crystal & system & theory & remark & formation energy in charge state +1 [eV] & formation energy in charge state 0 [eV] & formation energy in charge state -1 [eV] \\
\hline
amorphous Al2HfO5 & I atom occupying an O site, averaged over sites, EF = E_VBM, μ referenced to solid I2 and molecular O2 & r2SCAN & the same calculation in HSE06 failed its lab check; a learned potential made the glass & 4.18 & 8.19 & 12.26 \\